Simulation summary

compound	space group	system	functional	remark	result
Al6AsSb5	Pmm2	neutral As-on-Al antisite (site 4 of 4), 48-atom cell	DFT-LDA	-	calculated largest gap near EF 0.833 eV; calculated occupied-unoccupied gap 0.833 eV
rhombohedral Mg₂SeS	R3̄m, No. 166	N atom occupying a S lattice site (NS), in the growth that favours it most	r2SCAN with HSE06 band edges	further charges may be stable	formation energy at the VBM for charge state +1 2.72 eV; formation energy at the VBM for charge state 0 2.32 eV; formation energy at the VBM for charge state -1 2.50 eV
rhombohedral Co₂Cu₅Al	R3̄m, No. 166	-0.75% uniaxial strain along [0001]	PBEsol+DMFT	-	largest paramagnetic-state d-shell local moment at long times 0.945 μB; largest instantaneous d-shell magnetic moment 1.635 μB; effective mass enhancement 2.523
monoclinic Na₂Pu₂O₇	C2/m, No. 12	-	r2SCAN+U	-	energy above the ground-state hull 0.0 meV/atom; density 6.83 g/cc